First-principles data

r²SCAN+rVV10 predicts that C₈H₅CuN₂O₂ (space group P2₁/c) has a distance to the convex hull of 239 meV per atom, an atomization energy per atom of 5.33 eV/atom and a mass per unit volume of 2.23 g cm⁻³.
r2SCAN gives CuScSe₂ (space group P3m1) a distance to the convex hull of 12 meV per atom, an atomization energy per atom of 4.53 eV/atom and a mass per unit volume of 5.29 g cm⁻³. In the lab, CuScSe2 (trigonal, P-3) shows a density of 5.39 g/cm³ (X-ray).